Simulation summary

Task: estimate the HSE06 with spin–orbit coupling result for ordered GaSb0.5As0.5 (space group I-42d).
Answer: thermoelectric power of the undoped crystal at 600 K with density-of-states scattering -808 μV K⁻¹ and thermoelectric power of the undoped crystal at 900 K with density-of-states scattering -538 μV K⁻¹